As measured, unstrained LaLuO3 (perovskite, Pnma) has an optical gap of 5.6 eV. Within HSEsol, orthorhombic LaLuO$_{3}$ (-2% strain applied along the [100] axis) is found to have a calculated E$_{g}$ of 6.20 eV. Conduction-band electrons in CaAlB$_{3}$O$_{7}$ in Cmme, No. 67 was studied in HSE06 with spin–orbit coupling, where its Seebeck coefficient S at T = 900 K and doping concentration 1e+18 cm⁻³ equals -623 uV/K, its Seebeck coefficient S at T = 900 K and doping concentration 1e+19 cm⁻³ equals -426 uV/K, its Seebeck coefficient S at T = 900 K and doping concentration 1e+20 cm⁻³ equals -236 uV/K and its Seebeck coefficient S at T = 900 K and doping concentration 1e+21 cm⁻³ equals -94 uV/K. P42/mnm IrO2(100) on Cmcm CaAg(001) was studied in r2SCAN+rVV10, where its work of separation (WoS) equals 4.09 J m⁻², its shortest distance across the interface equals 2.15 Å and its Φ(film) − Φ(substrate) equals 3.11 eV. YNbPt$_{2}$Sn$_{2}$ in Pmn2$_{1}$, No. 31 was studied in r2SCAN, where its bulk modulus B equals 131 GPa. the junction between ZnS$_{1-x}$Te$_{x}$ (x = 0.5) and MgS$_{1-x}$Te$_{x}$ (x = 0.0625), pseudomorphic on ZnSe(001) was studied in HSE06 with spin–orbit coupling, where its CBO (second layer − the first layer) equals 0.107 eV, its VBO (first layer − the second layer) equals 1.374 eV, its calculated bandgap of the first layer equals 2.149 eV and its calculated bandgap of the second layer equals 3.630 eV. MnPuF$_{6}$·3H$_{2}$O in Cc, No. 9 was studied in r2SCAN+U, where its atomic volume equals 10.0 Å3/atom. Within r2SCAN, the (10-11) facet of 4H hexagonal perovskite BaRhO$_{3}$ (Rh termination above O) is found to have a work function Φ of 3.84 eV. BaAg$_{2}$P$_{4}$ in Fddd, No. 70 was studied in r2SCAN+rVV10, where its atomic volume equals 21.6 Å3/atom.